Simulation summary

Task: estimate the vdW-DF-cx result for δ-Sb₂Te.
Answer: cell volume V (Z = 3) 285.2 Å³

Q: What does r2SCAN give for Ta₂MoN (tantalum molybdenum nitride) (space group #14)?
A: The unit cell volume is 1116 Å³ and the number of atoms in the cell is 80.

Q: What does r2SCAN give for Rb₃ZnH₅ (rubidium zinc hydride) (space group #140)?
A: The volume of the unit cell is 712.8 Å³ and the number of formula units Z is 4.

Task: estimate the PBEsol result for BaTeSe₂ (space group #15).
Answer: volume of the unit cell 474.2 Å³ and number of formula units Z 4

Q: What does r2SCAN give for Nb5SiBi2 (space group I4/mcm)?
A: The unit-cell volume is 604.8 Å³, the number of formula units Z is 4 and the volume per atom is 18.90 Å³.

Q: What does PBEsol give for V₄W intermetallic (space group #166)?
A: The unit cell volume (hexagonal axes, 15 atoms) is 202.3 Å³ and the volume per atom is 13.49 Å³.

Q: What does PET-OMAD-S (machine-learned potential) give for Hf₆HgPb₂ intermetallic (space group #189) (remark: doubtful: it relaxed to a cell whose proportions differ from the given one's by over 8%)?
A: The cell volume V is 196.1 Å³ and the number of formula units Z is 1.

Task: estimate the r2SCAN result for B1 gallium nitride.
Answer: unit-cell volume (8 atoms) 75.40 Å³

Q: What does PBEsol give for palladium?
A: The unit cell volume (4 atoms) is 58.32 Å³.

Q: What does SevenNet-0 (machine-learned potential) give for Ta5TiC6 (space group C2/m)?
A: The unit cell volume is 266.2 Å³ and the number of formula units Z is 2.

Q: What does MACE-MPA-0 (machine-learned potential) give for Ca₃Sc₂O₆ (calcium scandium oxide) (space group #139)?
A: The unit cell volume is 311.3 Å³ and the number of atoms in the cell is 22.

Task: estimate the PET-OMat-S (machine-learned potential) result for La₂PtAg intermetallic (space group #123).
Answer: conventional cell volume (Z = 1) 105.5 Å³